Calculations on Sr2FeTaO6 [Fm-3m] with HSE06 (remark: not the ground state) yield a unit cell volume of 501.6 Å³ and a number of formula units Z of 4.
With r2SCAN, we obtain for NaTaO2 [P6_3/mmc] a volume of the unit cell (Z = 2) of 86.76 Å³.
Calculations on BaTiSb2 [Cmcm] with AM05 yield a unit cell volume of 490.3 Å³ and a number of atoms in the cell of 16.
Calculations on TiPd2Zn [P4/mmm] with RPBE yield a volume of the unit cell of 62.81 Å³ and a number of formula units Z of 1.
With rSCAN, we obtain for fcc Ir [Fm-3m] a volume of the unit cell (4 atoms) of 57.27 Å³.
With PBEsol, we obtain for Cs2LiInCl6 [P-3m1] a cell volume (Z = 1) of 280.8 Å³.
Calculations on MgCdZn2S4 [P3m1] with PET-OMAD-S (machine-learned potential) yield a volume of the conventional unit cell (8 atoms) of 171.0 Å³ and a volume per atom of 21.38 Å³.
With PBEsol, we obtain for Cu2ScPd [P4/mmm] a volume of the conventional unit cell of 57.61 Å³, a number of formula units Z of 1 and a volume per atom of 14.40 Å³.
With r2SCAN, we obtain for LaPdCuAl2 [P4/nmm] a unit cell volume (Z = 2) of 191.2 Å³ and a volume per atom of 19.12 Å³.
Calculations on AgCu8 [C2/m] with EAM (force field) yield a unit-cell volume (18 atoms) of 226.2 Å³.
Calculations on In3Se [R-3m] with PET-OMat-S (machine-learned potential) yield a volume of the conventional unit cell (hexagonal axes, Z = 3) of 340.4 Å³.
Calculations on M'-YTaO4 [P2/c] with SevenNet-0+D3(BJ) (machine-learned potential) yield a conventional cell volume of 148.9 Å³, a number of formula units Z of 2 and a volume per atom of 12.41 Å³.
With PBEsol, we obtain for GeTiO4 [Cmmm] a unit cell volume of 119.2 Å³ and a number of atoms in the cell of 12.
Calculations on VBO4 [C2/c] with r2SCAN yield a volume of the conventional unit cell (96 atoms) of 1207 Å³.
Calculations on CoRu [Pm-3m] with PET-OMat-S (machine-learned potential) yield a unit cell volume (Z = 1) of 24.97 Å³.
With r2SCAN, we obtain for TiTaNbC3 [P3m1] a unit cell volume (6 atoms) of 65.12 Å³.
Calculations on Cu3AuAg6 [C2] with r2SCAN yield a unit cell volume of 314.1 Å³ and a number of atoms in the cell of 20.
Calculations on Sn3O2I2 [Pnma] with r2SCAN+rVV10 yield a unit cell volume of 752.6 Å³ and a number of atoms in the cell of 28.
With r2SCAN, we obtain for RaPdP [P213] a unit cell volume (12 atoms) of 301.8 Å³.
With PBEsol, we obtain for Sc4LaBi3O12 [P1] a conventional cell volume (20 atoms) of 268.6 Å³ and a volume per atom of 13.43 Å³.
With r2SCAN, we obtain for LiIn(SeO4)2 [C2/m] a conventional cell volume of 309.6 Å³ and a number of formula units Z of 2.
With r2SCAN, we obtain for Sc3Hf2ZrNi6 [C2/m] a volume of the conventional unit cell of 378.7 Å³, a number of formula units Z of 2 and a volume per atom of 15.78 Å³.
Calculations on NaCl-type ZrS with BLYP yield a unit cell volume of 151.0 Å³ and a number of formula units Z of 4.
With PBE0-1/3, we obtain for Ga2AlAsS3 [Cm] a cell volume of 315.6 Å³ and a number of atoms in the cell of 14.